Simulation summary

formula, space group, method, result
KMnHP3O10, P-1, r2SCAN+U, volume of the unit cell (32 atoms) 422.1 Å³
AgBiCr4O14, #79, r²SCAN, volume of the unit cell (Z = 2) 587.2 Å³
MoWO5, #38, r²SCAN, volume of the unit cell 184.6 Å³; number of atoms in the cell 14
B1 magnesium sulfide, -, AM05, volume of the unit cell 142.0 Å³; number of atoms in the cell 8; volume per atom 17.75 Å³